Calculated properties

[r2SCAN] PdTa2 (Fmmm): intensity reflection coefficient at 450 nm = 56 %, intensity reflection coefficient at 550 nm = 61 %, intensity reflection coefficient at 633 nm = 61 %, intensity reflection coefficient at 650 nm = 62 %
[r2SCAN] GaSr2Zn (Fm-3m): 3d orbital population per Zn atom (occupied states) = 10, centroid of the occupied Zn 3d PDOS (EF = 0) = -7.20 eV, 4s orbital population per Ga atom (occupied states) = 1.7, centroid of the occupied Ga 4s PDOS (EF = 0) = -5.60 eV, 4p orbital population per Ga atom (occupied states) = 3.3, centroid of the occupied Ga 4p PDOS (EF = 0) = -0.87 eV
[PBEsol] RbCdYBr6 (P312): lowest optical-branch frequency at the BZ center (negative for an imaginary mode) = 27.75 cm-1, average ε∞ = 3.171, n_avg (long-wavelength limit, mean over directions) = 1.781, birefringence (ne − no) = -0.145
[the study of adsorption in HSE06+D4 (starting from r2SCAN's structures)] Zr3TiN4 (R-3m), (01-18) surface: energy of adsorption of oxygen from D4-corrected HSE06 = -1.30 eV
[r2SCAN] K2Au(IO3)5 (Cmc21): principal EFG component Vzz at the K site = -1.43 ×10²¹ V/m², η of the EFG at K = 0.53, modulus of the potassium nuclear quadrupole coupling e²Qq/h = 2.08 MHz, highest zero-field quadrupole resonance frequency of the K nuclei = 1.09 MHz
[HSE06] Ce3O7Zr (Cmcm): largest magnitude of the magnetisation integrated over one Ce-centred atomic sphere = 0.94 μB
[r2SCAN+DMFT at 600 K with a fixed double counting] AlCoFe2 (Immm): proportion of states on the magnetic ions at the poorer edge of the DMFT band gap, defined as 0 if the gap is absent or set by a broad band = 0.00 %
[r2SCAN+rVV10 shifted to the HSE06 gap] C12H8Cl2N2Pb (C2/c): direct-transition absorption onset at α = 1 × 10⁴ cm⁻¹ = 3.71 eV, theoretical absorption edge offset above Eg = 0.50 eV, direct-transition absorption onset at α = 10 × 10⁴ cm⁻¹ = 3.92 eV, coefficient of direct absorption for 589 nm light = 0.00 per μm, limiting efficiency of a 0.5-micrometre-thick solar cell based on the direct absorption spectrum = 1.0 %
[r2SCAN] CrN2Sr (P21/c): energy offset ΔE to the next same-spin valence band = 0.13 eV
[HSE06] KLiCu2Cl4 (I222), (001) surface, 4.0 Å film: theoretical minimum direct energy gap = 4.348 eV
[HSE06 + SOC] TeSe4 (Cc): undoped electrical conductivity over relaxation time along the best-conducting direction at 600 K = 0.00061 ×10¹⁸ per Ω m s, undoped electrical conductivity over relaxation time along the best-conducting direction at 900 K = 0.033 ×10¹⁸ per Ω m s, second-largest eigenvalue of the σ/τ tensor at zero doping and 600 K = 0.00019 ×10¹⁸ per Ω m s, second-largest eigenvalue of the σ/τ tensor at zero doping and 900 K = 0.011 ×10¹⁸ per Ω m s, σ/τ (no doping, third principal direction, T = 600 K) = 8.2e-05 ×10¹⁸ per Ω m s, σ/τ (no doping, third principal direction, T = 900 K) = 0.0047 ×10¹⁸ per Ω m s
[r2SCAN+U] Sr2CrRuO6 (C2/m): total magnetic moment per atom = 0.00 μ_B/atom
[r2SCAN] CuMnPt2 (P4/mmm): Mn-3d N(EF) per eV per Mn atom = 0.23, Pt-5d N(EF) per eV per Pt atom = 0.32, Cu-3d N(EF) per eV per Cu atom = 0.12
[r2SCAN + SOC] AgAuTe (C2/m), electrons in the conduction band (remark: The undoped crystal's own electrons and holes change the coefficient by 10 μV/K or more up to 10²⁰ per cm³ at 300 K, up to 10²⁰ at 600 K and up to 10²¹ at 900 K, and the second set's often at heavier doping and lower temperature too. Those values, of which some even have their sign reversed, hang on the overlap, and on giving electrons and holes the same relaxation time. r2SCAN can close a real gap. HSE06 gives these bands no gap): thermopower S with 1e+18 carriers/cm³ at 300 K = 8 uV/K, thermopower S with 1e+19 carriers/cm³ at 300 K = 8 uV/K, thermopower S with 1e+20 carriers/cm³ at 300 K = 7 uV/K, thermopower S with 1e+21 carriers/cm³ at 300 K = -7 uV/K
[r2SCAN+rVV10] C12H14CdN4O6 (P-1): principal EFG component Vzz at the Cd site = 5.02 ×10²¹ V/m², η of the EFG at Cd = 0.85
[r2SCAN + SOC] HO5PSi (C2/c): VB spin splitting = 0.00 meV, valence-band linear Rashba/Dresselhaus spin-splitting coefficient = 0.00 eV Å, conduction-band spin splitting = 0.00 meV, spin-splitting coefficient αCB = 0.00 eV Å
[PBEsol+DMFT] BaN2Ti (P4/nmm): largest lasting magnetic moment of any d shell in the paramagnetic regime = 0.020 μB, maximum equal-time d-shell moment = 1.382 μB
[r2SCAN + SOC] Ac2S6Tl3Y (C2/m): VB spin splitting = 0.00 meV, valence-band linear Rashba/Dresselhaus spin-splitting coefficient = 0.00 eV Å, conduction-band spin splitting = 0.00 meV, spin-splitting coefficient αCB = 0.00 eV Å
[r2SCAN+U] Ca2CrTaO6 (I4/m): TN = 31 K, magnetic ordering temperature in the mean-field approximation = 46 K, Curie-Weiss temperature θCW = -86 K, energy span of the magnon dispersion = 10 meV, maximum magnon velocity v_max = 6.2 km/s, slowest magnon speed = 2.9 km/s
[r2SCAN+rVV10] Br8KPu4 (R-3m): total magnetic moment per atom = 0.00 μ_B/atom
[r2SCAN+rVV10 with HSE06 band edges] TiSi (110) on rhombohedral GeTe (11-20) (remark: this method failed a lab check: a barrier's change between two metals on one substrate): electron Schottky barrier = 0.760 eV
[r2SCAN + SOC] Ag3CuS2 (I41/a) (remark: The undoped crystal's own electrons and holes change the coefficient by 10 μV/K or more up to 10¹⁸ per cm³ at 900 K, and the second set's often at heavier doping and lower temperature too. Those values hang on the gap, and on giving electrons and holes the same relaxation time. r2SCAN usually makes a gap too narrow. HSE06 gives these bands a gap of 1.94 eV): undoped thermopower S at 900 K with relaxation time inversely proportional to the DOS = -754 uV/K
[r2SCAN with HSE06 band edges] O4Rb2W (C2/m), interstitial H: (1+/1-) charge transition level above the VBM = 4.19 eV, (1+/1-) charge transition level below the CBM = 1.98 eV
[r2SCAN and r2SCAN+rVV10] Al2S3 (Cmc21): ion-clamped dielectric constant = 5.06, lattice contribution to the static dielectric constant = 3.90, refractive index n = 2.25, birefringence = 0.247, normal-incidence reflectance below the band gap = 0.148, electronic contribution to the polarizability = 13.4 Å³ per formula unit